First-principles data

MgZn$_{7}$O$_{8}$ in P3m1, (0001) in-plane biaxial strain of -1.5% by DFT (r2SCAN) -> strain normal to the (0001) plane 1.505 %
ZnCd$_{4}$S$_{2}$Se$_{3}$ in R3m, (0001) in-plane biaxial strain of -2% by hybrid DFT (HSE06) -> strain normal to the (0001) plane 1.566 %
HfTi$_{2}$Te$_{6}$ in P-31m, (0001) in-plane biaxial strain of -2.4% by r²SCAN+D3(BJ) -> strain normal to the (0001) plane 2.130 %
zinc selenide (ZnSe) in R3m, (0001) in-plane biaxial strain of -1% by hybrid DFT (HSE06) -> strain normal to the (0001) plane 0.610 %
Li$_{14}$P$_{2}$N$_{6}$O$_{3}$ in P-3, (0001) in-plane biaxial strain of -1.2% by DFT (r2SCAN) -> strain normal to the (0001) plane 0.607 %
InAl$_{4}$P$_{5}$ in R3m, (0001) in-plane biaxial strain of +1% by DFT (r2SCAN) -> strain normal to the (0001) plane -0.507 %